Simulation summary

Compound  Functional  Remark  Threshold shift [V]  Added thickness [Å]  Energy per cation from its crystalline oxide [eV]
amorphous SiO2/largely crystalline HfO2 with an oxide layer of 75% Tb and 25% Ca  DFT (r2SCAN)  a learned potential made the glass  -0.544  2.446  -0.247
a-SiO2/mostly crystalline HfO2 interface with a layer of Tl oxide at a coverage of 10.9×10¹⁴ cations/cm²  DFT (r2SCAN)  a learned potential made the glass; this method failed its lab check  -1.462  4.061  -0.490
amorphous SiO2/largely crystalline HfO2 with an oxide layer of 75% Sm and 25% Rb  DFT (r2SCAN)  a learned potential made the glass  -0.799  2.823  -0.586
amorphous SiO2/largely crystalline HfO2 with an oxide layer of 75% Rb and 25% Nb  DFT (r2SCAN)  a learned potential made the glass  -1.664  3.032  -1.629
amorphous SiO2/largely crystalline HfO2 with an oxide layer of 10.9×10¹⁴ cations/cm², of which 50% are Sn and 50% are Ti  DFT (r2SCAN)  a learned potential made the glass; this method failed its lab check  -0.137  3.875  0.447
amorphous-SiO2/mostly crystalline HfO2 interface with an oxide layer of Ta and Tl in a 50:50 ratio  DFT (r2SCAN)  a learned potential made the glass  -0.627  2.974  -0.456